Simulation summary

At the r2SCAN level, tungsten chromium silicide (W$_2$Cr$_3$Si) (R$\bar{3}$m, #166) shows a perceptual lightness L* of 80, a CIE 1976 a* coordinate of 0.00, a CIELAB b* (+ yellow, − blue) of 1 and a C* value in CIELAB color space of 1.

At the r2SCAN+rVV10 level, nickel rhodium telluride (NiRhTe$_4$) (P2/m, #10) shows a perceptual lightness L* of 82, a CIE 1976 a* coordinate of 0.00, a CIELAB b* (+ yellow, − blue) of 3 and a C* value in CIELAB color space of 3.

At the r2SCAN level, U2PH2S (P-3m1) shows a perceptual lightness L* of 62, a CIE 1976 a* coordinate of -4, a CIELAB b* (+ yellow, − blue) of -8 and a C* value in CIELAB color space of 9.

At the r2SCAN level, vanadium chromium phosphide (VCrP$_2$) (P$\bar{3}$m1, #164) shows a perceptual lightness L* of 73, a CIE 1976 a* coordinate of 2, a CIELAB b* (+ yellow, − blue) of 2 and a C* value in CIELAB color space of 3.

According to r2SCAN, the Pt-In-Bi compound Pt$_5$InBi (P4/mmm, #123) has a perceptual lightness L* of 85, a CIE 1976 a* coordinate of -2, a CIELAB b* (+ yellow, − blue) of 5 and a C* value in CIELAB color space of 5.

According to r2SCAN, rhodium copper boride (RhCuB) (Fdd2, #43) has a perceptual lightness L* of 76, a CIE 1976 a* coordinate of -1, a CIELAB b* (+ yellow, − blue) of 1 and a C* value in CIELAB color space of 2.

According to r2SCAN, the Hf-Rh-In compound Hf$_2$Rh$_2$In (P4/mbm, #127) has a perceptual lightness L* of 75, a CIE 1976 a* coordinate of -3, a CIELAB b* (+ yellow, − blue) of 1 and a C* value in CIELAB color space of 3.

At the r2SCAN level, the Mg-Pd-Zn compound MgPdZn$_6$ (C2/m, #12) shows a perceptual lightness L* of 88, a CIE 1976 a* coordinate of -1, a CIELAB b* (+ yellow, − blue) of -1 and a C* value in CIELAB color space of 1.